Simulation summary

Compound	Symmetry	Method	Remark	Mean linear expansion coefficient α at 300 K [×10⁻⁶ K⁻¹]	Overall Grueneisen parameter (T = 300 K)	Heat capacity at constant pressure (300 K) [J/(mol K)]	Entropy (298.15 K) [J/(mol K)]	experiment
KH	Fm-3m	GGA-PBEsol	doubtful	36.34	1.135	39.18	50.46	linear thermal expansion coefficient = 39 10⁻⁶/K (293 to 673 K), heat capacity = 38 J/(mol K) (298 K)
ordered Mg2Sn0.5Si0.5	#123	GGA-PBEsol	-	15.21	1.389	70.59	90.33	-